Calculated properties

compound  symmetry  functional  remark  share of the equilibrium shape on its main form of face [%]
SnSc$_{8}$Sb$_{5}$  #82  r2SCAN+rVV10  45% if the elements aren't told apart  22